| Compound | Space group | Functional | Result | observed |
|---|---|---|---|---|
| MgNiCm2O6 | R-3, #148 | r2SCAN+U shifted to the HSE06 gap | refractive index at long wavelengths 2.43; electronic permittivity 5.88; refractive index at 589 nm 2.59; birefringence at long wavelengths 0.054; birefringence at 589 nm 0.069; Abbe number 9.2 | - |
| Bi2O2S3Sr2 | C2/m, #12 | r2SCAN shifted to the HSE06 gap | refractive index at long wavelengths 2.71; electronic permittivity 7.35; refractive index at 589 nm 3.08; birefringence at long wavelengths 0.706; birefringence at 589 nm 1.079; onset of direct absorption at 1 per μm 2.23 eV | - |
| In2MgTe4 | P-42m, #111 | r2SCAN+rVV10 shifted to the HSE06 gap | refractive index at long wavelengths 2.77; electronic permittivity 7.66; refractive index at 589 nm 3.23; birefringence at long wavelengths 0.043; birefringence at 589 nm 0.108; onset of direct absorption at 1 per μm 1.69 eV | - |
| C12H8Br2O | Ccc2, #37 | r2SCAN+rVV10 shifted to the HSE06 gap | refractive index at long wavelengths 1.82; electronic permittivity 3.32; refractive index at 589 nm 1.88; birefringence at long wavelengths 0.389; birefringence at 589 nm 0.440; Abbe number 21 | - |
| UH2Br | R-3m | r2SCAN+rVV10 shifted to the HSE06 gap | refractive index at long wavelengths 2.69; electronic permittivity 7.21; birefringence at long wavelengths 0.397; birefringence at 589 nm 1.191; onset of direct absorption at 1 per μm 1.67 eV | - |
| Al2Cs2O9P2 | P-1, #2 | r2SCAN shifted to the HSE06 gap | refractive index at long wavelengths 1.55; electronic permittivity 2.41; refractive index at 589 nm 1.56; birefringence at long wavelengths 0.015; birefringence at 589 nm 0.016; Abbe number 77 | - |
| AgCl6CsNi | P312, #149 | r2SCAN+U+rVV10 shifted to the HSE06 gap | refractive index at long wavelengths 2.10; electronic permittivity 4.42; refractive index at 589 nm 2.24; birefringence at long wavelengths 0.189; birefringence at 589 nm 1.134; onset of direct absorption at 1 per μm 1.61 eV | - |
| Rb2PuO2Br4 | C2/m | r2SCAN+rVV10 shifted to the HSE06 gap | refractive index at long wavelengths 1.83; electronic permittivity 3.34; refractive index at 589 nm 1.94; birefringence at long wavelengths 0.087; birefringence at 589 nm 0.219; onset of direct absorption at 1 per μm 2.37 eV | - |
| In2Se5 | I4/m, #87 | r2SCAN+rVV10 shifted to the HSE06 gap | refractive index at long wavelengths 3.16; electronic permittivity 10.0; refractive index at 589 nm 3.93; birefringence at long wavelengths 0.656; birefringence at 589 nm 1.207; onset of direct absorption at 1 per μm 2.15 eV | - |
| PbSe | P63mc, #186 | r2SCAN+rVV10 shifted to the HSE06 gap | refractive index at long wavelengths 3.70; electronic permittivity 13.7; refractive index at 589 nm 4.86; birefringence at long wavelengths 0.346; birefringence at 589 nm 0.583; onset of direct absorption at 1 per μm 0.75 eV | PbSe (Fm-3m): refractive index 4.7, electronic permittivity 23 (1e+17 carriers per cm³, 298 K, bulk n-type, oscillator fit, far-infrared reflectivity) |
| CoO6Sr2W | P21/c, #14 | r2SCAN+U shifted to the HSE06 gap | refractive index at long wavelengths 2.14; electronic permittivity 4.60; refractive index at 589 nm 2.22; birefringence at long wavelengths 0.005; birefringence at 589 nm 0.005; Abbe number 20 | - |
| AuBaLaTe3 | Cmcm, #63 | r2SCAN+rVV10 shifted to the HSE06 gap | refractive index at long wavelengths 2.93; electronic permittivity 8.59; refractive index at 589 nm 3.52; birefringence at long wavelengths 0.049; birefringence at 589 nm 0.150; onset of direct absorption at 1 per μm 1.96 eV | - |
| Rb2Rh2USe6 | C2/m | r2SCAN+rVV10 shifted to the HSE06 gap | refractive index at long wavelengths 2.74; electronic permittivity 7.48; refractive index at 589 nm 3.21; birefringence at long wavelengths 0.418; birefringence at 589 nm 0.887; onset of direct absorption at 1 per μm 1.85 eV | - |
| BrHIK | Pm, #6 | r2SCAN+rVV10 shifted to the HSE06 gap | refractive index at long wavelengths 1.69; electronic permittivity 2.87; refractive index at 589 nm 1.74; birefringence at long wavelengths 0.286; birefringence at 589 nm 0.327; Abbe number 24 | - |
| Bi2InO6Y | P21/c, #14 | r2SCAN shifted to the HSE06 gap+SOC | refractive index at long wavelengths 2.31; electronic permittivity 5.35; refractive index at 589 nm 2.42; birefringence at long wavelengths 0.072; birefringence at 589 nm 0.080; Abbe number 17 | - |
| InLi4O8Rh3 | R-3m, #166 | r2SCAN shifted to the HSE06 gap | refractive index at long wavelengths 2.25; electronic permittivity 5.07; refractive index at 589 nm 2.34; birefringence at long wavelengths 0.200; birefringence at 589 nm 0.229; Abbe number 18 | - |
| Br8CsSn2V | P-1, #2 | r2SCAN+U+rVV10 shifted to the HSE06 gap | refractive index at long wavelengths 2.09; electronic permittivity 4.37; refractive index at 589 nm 2.29; birefringence at long wavelengths 0.114; birefringence at 589 nm 0.365; onset of direct absorption at 1 per μm 2.02 eV | - |
| Ca2H7Rb3 | I4/mmm, #139 | r2SCAN shifted to the HSE06 gap | refractive index at long wavelengths 1.66; electronic permittivity 2.74; refractive index at 589 nm 1.70; birefringence at long wavelengths 0.002; birefringence at 589 nm 0.004; Abbe number 21 | - |
| La3Gd5O12 | I212121 | r2SCAN shifted to the HSE06 gap | refractive index at long wavelengths 1.95; electronic permittivity 3.82; refractive index at 589 nm 1.99; birefringence at long wavelengths 0.004; birefringence at 589 nm 0.004; Abbe number 39 | - |
| AgCsPS3 | C2/m, #12 | r2SCAN+rVV10 shifted to the HSE06 gap | refractive index at long wavelengths 2.15; electronic permittivity 4.63; refractive index at 589 nm 2.24; birefringence at long wavelengths 0.065; birefringence at 589 nm 0.076; Abbe number 16 | - |
| FrS5SiTa | P-1, #2 | r2SCAN+rVV10 shifted to the HSE06 gap | refractive index at long wavelengths 2.56; electronic permittivity 6.55; refractive index at 589 nm 3.06; birefringence at long wavelengths 0.596; birefringence at 589 nm 1.194; onset of direct absorption at 1 per μm 1.76 eV | - |
| Br2Cl4Cs2Pa | C2/m, #12 | r2SCAN+rVV10 shifted to the HSE06 gap | refractive index at long wavelengths 1.71; electronic permittivity 2.93; refractive index at 589 nm 1.73; birefringence at long wavelengths 0.035; birefringence at 589 nm 0.039; Abbe number 46 | - |
| CsK5I6 | C2/m | r2SCAN shifted to the HSE06 gap+SOC | refractive index at long wavelengths 1.72; electronic permittivity 2.96; refractive index at 589 nm 1.76; birefringence at long wavelengths 0.000; birefringence at 589 nm 0.000; Abbe number 26 | - |
| HoRbSnTe3 | P21/m, #11 | r2SCAN+rVV10 shifted to the HSE06 gap | refractive index at long wavelengths 2.89; electronic permittivity 8.37; refractive index at 589 nm 3.06; birefringence at long wavelengths 0.587; birefringence at 589 nm 0.541; onset of direct absorption at 1 per μm 1.45 eV | - |
| O3PbZr | I4/mcm, #140 | r2SCAN shifted to the HSE06 gap | refractive index at long wavelengths 2.39; electronic permittivity 5.69; refractive index at 589 nm 2.48; birefringence at long wavelengths 0.030; birefringence at 589 nm 0.024; Abbe number 19 | O3PbZr (Pbam): refractive index 2.16 (at 589 nm, least principal value), electronic permittivity 4.8 |
| CdSb2O6 | P-31m | r2SCAN shifted to the HSE06 gap | refractive index at long wavelengths 1.90; electronic permittivity 3.63; refractive index at 589 nm 1.94; birefringence at long wavelengths 0.062; birefringence at 589 nm 0.062; Abbe number 35 | - |
| TlCuAsBr6 | C2 | r2SCAN+rVV10 shifted to the HSE06 gap | refractive index at long wavelengths 2.37; electronic permittivity 5.63; refractive index at 589 nm 2.47; birefringence at long wavelengths 0.161; birefringence at 589 nm 0.302; onset of direct absorption at 1 per μm 1.60 eV | - |
| C28H37N3O9 | P1, #1 | r2SCAN+rVV10 shifted to the HSE06 gap | refractive index at long wavelengths 1.72; electronic permittivity 2.94; refractive index at 589 nm 1.76; birefringence at long wavelengths 0.258; birefringence at 589 nm 0.298; Abbe number 18 | - |
| EuGeK2Se5 | P21/c, #14 | r2SCAN+rVV10 shifted to the HSE06 gap | refractive index at long wavelengths 2.43; electronic permittivity 5.93; refractive index at 589 nm 2.41; birefringence at long wavelengths 0.406; birefringence at 589 nm 0.534; onset of direct absorption at 1 per μm 1.76 eV | - |
| ordered Cs0.5K0.5B4O6F | P321, #150 | r2SCAN shifted to the HSE06 gap | refractive index at long wavelengths 1.53; electronic permittivity 2.35; refractive index at 589 nm 1.54; birefringence at long wavelengths 0.086; birefringence at 589 nm 0.089; Abbe number 86 | - |
| CaTi5O11 | Pnma | r2SCAN shifted to the HSE06 gap | refractive index at long wavelengths 2.18; electronic permittivity 4.73; refractive index at 589 nm 2.25; birefringence at long wavelengths 0.026; birefringence at 589 nm 0.035; Abbe number 23 | - |
| Ba2F2O2 | C2/m, #12 | r2SCAN shifted to the HSE06 gap | refractive index at long wavelengths 1.63; electronic permittivity 2.65; refractive index at 589 nm 1.64; birefringence at long wavelengths 0.074; birefringence at 589 nm 0.075; Abbe number 61 | - |